Calculated properties

We ran DFT (r2SCAN) on Zn$_{3}$Y$_{2}$Ca$_{2}$ (space group R$\bar{3}$m) and found that its bulk modulus is 38 GPa.